With r²SCAN, we obtain for K₂NaS₂SbSe₂ (Fmm2) (remark: doubtful: the cell and its end members may not have kept one structure) a mixing energy relative to Na₃SbS₂Se₂ and K₃SbS₂Se₂ in the Fmm2 structure of -2.909 meV atom⁻¹.